With r²SCAN, we obtain for HfTiCN (space group #160) an interband ε2 at 3 eV of 8.8 and an interband ε2 at 5 eV of 10.
With r²SCAN, we obtain for Y5Au2Si2 (space group Cmce) an interband ε2 at 3 eV of 9.2 and an interband ε2 at 5 eV of 7.5.
With r²SCAN, we obtain for La4CuAg (space group #123) an interband ε2 at 3 eV of 8.7 and an interband ε2 at 5 eV of 4.8.
With r²SCAN, we obtain for CaYCuZn (space group #216) an interband ε2 at 0.5 eV of 85, an interband ε2 at 0.75 eV of 36, an interband ε2 at 1 eV of 13, an interband ε2 at 1.25 eV of 7.7, an interband ε2 at 1.5 eV of 6.4 and an interband ε2 at 2 eV of 5.0.
Calculations on Hf3Pd12Bi (space group #123) with r²SCAN yield an interband ε2 at 3 eV of 22 and an interband ε2 at 5 eV of 7.8.
With r²SCAN, we obtain for La2Ni2Ga (space group C2/c) an interband ε2 at 0.5 eV of 73, an interband ε2 at 0.75 eV of 48, an interband ε2 at 1 eV of 45, an interband ε2 at 1.25 eV of 35, an interband ε2 at 1.5 eV of 31 and an interband ε2 at 2 eV of 22.
With r²SCAN, we obtain for Y2Ru3Ge (space group #166) an interband ε2 at 3 eV of 13 and an interband ε2 at 5 eV of 8.5.
Calculations on Sr2Pd5Ag5 (space group #47) with r²SCAN yield an interband ε2 at 3 eV of 9.1 and an interband ε2 at 5 eV of 3.5.
With r²SCAN, we obtain for CoRuGaSi (space group #216) an interband ε2 at 0.5 eV of 25, an interband ε2 at 0.75 eV of 25, an interband ε2 at 1 eV of 28, an interband ε2 at 1.25 eV of 26, an interband ε2 at 1.5 eV of 21 and an interband ε2 at 2 eV of 17.
Calculations on MgRhGe2 (space group #63) with r²SCAN yield an interband ε2 at 0.5 eV of 47, an interband ε2 at 0.75 eV of 33, an interband ε2 at 1 eV of 22, an interband ε2 at 1.25 eV of 23, an interband ε2 at 1.5 eV of 27 and an interband ε2 at 2 eV of 21.
Calculations on Ca5MgCu4 (space group #12) with r²SCAN yield an interband ε2 at 0.5 eV of 92, an interband ε2 at 0.75 eV of 44, an interband ε2 at 1 eV of 28, an interband ε2 at 1.25 eV of 16, an interband ε2 at 1.5 eV of 10 and an interband ε2 at 2 eV of 5.1.
Calculations on Ba2Au5Ga5 (space group #38) with r²SCAN yield an interband ε2 at 3 eV of 12 and an interband ε2 at 5 eV of 5.3.
Calculations on ScHf2Co3 (space group #123) with r²SCAN yield an interband ε2 at 0.5 eV of 25, an interband ε2 at 0.75 eV of 12, an interband ε2 at 1 eV of 9.8, an interband ε2 at 1.25 eV of 10, an interband ε2 at 1.5 eV of 13 and an interband ε2 at 2 eV of 12.
Calculations on Ca4Pt (space group #221) with r²SCAN yield an interband ε2 at 3 eV of 2.9 and an interband ε2 at 5 eV of 3.2.
With r²SCAN, we obtain for Ca2Mg6Zn3 (space group #189) an interband ε2 at 3 eV of 6.2 and an interband ε2 at 5 eV of 2.3.
Calculations on Co4Ga3Ge (space group P4/mmm) with r²SCAN yield an interband ε2 at 0.5 eV of 44, an interband ε2 at 0.75 eV of 31, an interband ε2 at 1 eV of 20, an interband ε2 at 1.25 eV of 17, an interband ε2 at 1.5 eV of 17 and an interband ε2 at 2 eV of 15.
With r²SCAN, we obtain for Y4RuIr2 (space group #166) an interband ε2 at 3 eV of 10 and an interband ε2 at 5 eV of 10.
With r²SCAN, we obtain for Ca2MgNiGa6 (space group #164) an interband ε2 at 3 eV of 18 and an interband ε2 at 5 eV of 5.2.
Calculations on CaIrPt (space group #74) with r²SCAN yield an interband ε2 at 0.5 eV of 49, an interband ε2 at 0.75 eV of 55, an interband ε2 at 1 eV of 46, an interband ε2 at 1.25 eV of 47, an interband ε2 at 1.5 eV of 46 and an interband ε2 at 2 eV of 23.
Calculations on AgAsSe (space group #4) with r²SCAN yield an interband ε2 at 0.5 eV of 2.5, an interband ε2 at 0.75 eV of 2.3, an interband ε2 at 1 eV of 3.5, an interband ε2 at 1.25 eV of 3.3, an interband ε2 at 1.5 eV of 4.7 and an interband ε2 at 2 eV of 7.1.
Calculations on La5Sb2AsN (space group P4/mmm) with r²SCAN+rVV10 yield an interband ε2 at 3 eV of 8.7 and an interband ε2 at 5 eV of 8.1.
Calculations on LaRuSi3 (space group #107) with r²SCAN yield an interband ε2 at 3 eV of 13 and an interband ε2 at 5 eV of 11.
With r²SCAN, we obtain for Sc3PdN (space group Pm-3m) an interband ε2 at 3 eV of 12 and an interband ε2 at 5 eV of 6.4.
With r²SCAN, we obtain for Ca2PdAu3 (space group #25) an interband ε2 at 3 eV of 11 and an interband ε2 at 5 eV of 5.0.
With r²SCAN, we obtain for Sr2AgAu3Ge4 (space group P-4m2) an interband ε2 at 0.5 eV of 71, an interband ε2 at 0.75 eV of 37, an interband ε2 at 1 eV of 31, an interband ε2 at 1.25 eV of 22, an interband ε2 at 1.5 eV of 15 and an interband ε2 at 2 eV of 9.1.
With r²SCAN, we obtain for CaYPt2P2 (space group #164) an interband ε2 at 0.5 eV of 18, an interband ε2 at 0.75 eV of 24, an interband ε2 at 1 eV of 34, an interband ε2 at 1.25 eV of 33, an interband ε2 at 1.5 eV of 13 and an interband ε2 at 2 eV of 8.3.
Calculations on La2Ga3Ge4 (space group #64) with r²SCAN yield an interband ε2 at 0.5 eV of 46, an interband ε2 at 0.75 eV of 58, an interband ε2 at 1 eV of 62, an interband ε2 at 1.25 eV of 55, an interband ε2 at 1.5 eV of 46 and an interband ε2 at 2 eV of 33.
Calculations on Zr3Ag (space group #223) with r²SCAN yield an interband ε2 at 3 eV of 8.8 and an interband ε2 at 5 eV of 7.8.
With r²SCAN, we obtain for Hf4ZnC3 (space group #194) an interband ε2 at 0.5 eV of 33, an interband ε2 at 0.75 eV of 39, an interband ε2 at 1 eV of 40, an interband ε2 at 1.25 eV of 26, an interband ε2 at 1.5 eV of 21 and an interband ε2 at 2 eV of 10.
With r²SCAN, we obtain for CaNiAl4 (space group #51) an interband ε2 at 0.5 eV of 17, an interband ε2 at 0.75 eV of 14, an interband ε2 at 1 eV of 18, an interband ε2 at 1.25 eV of 31, an interband ε2 at 1.5 eV of 36 and an interband ε2 at 2 eV of 39.
With r²SCAN, we obtain for Ca2YAl9 (space group R-3m) an interband ε2 at 3 eV of 18 and an interband ε2 at 5 eV of 4.3.
With r²SCAN, we obtain for Y3Al3Ge2 (space group Cmcm) an interband ε2 at 3 eV of 15 and an interband ε2 at 5 eV of 8.4.